Computed values

Crystal & Space group & Functional & Remark & Electron effective mass [m_e] \\
\hline
monoclinic C₁₈H₁₀F₂N₂ & P2₁/c & HISS & doubtful & 2.45 \\
C14H14Cl2HgN2O & P-1 & r2SCAN+rVV10 & - & 8.90 \\
orthorhombic HgCd₃STe₃ & Amm2 & HSE06 & - & 0.07 \\
C20H32O2Si4 & P-1 & r2SCAN+rVV10 & - & 18.00 \\
orthorhombic ScNbO₄ & Pnc2 & TPSS & - & 2.45 \\
Ruddlesden–Popper NaPrTiO₄ & - & r2SCAN & - & 0.92 \\
C9H6FNO3Te & P-1 & r2SCAN+D3(BJ) & doubtful: two programs disagree under rVV10 & 3.10 \\
rhombohedral CdZnSSe & R3m & r2SCAN & - & 0.14 \\